{"formula": "Pb2GdSbO6", "sg": "C2/m, #12", "xc": "r2SCAN meta-GGA", "formation enthalpy [eV/atom]": -2.02}
{"formula": "Sc3Pt2Zn", "sg": "P-3m1, #164", "xc": "r2SCAN meta-GGA", "N(E_F) including spin-orbit coupling [per eV per atom]": 0.51, "cohesive energy per atom with spin-orbit coupling (SOC) [eV/atom]": 4.99}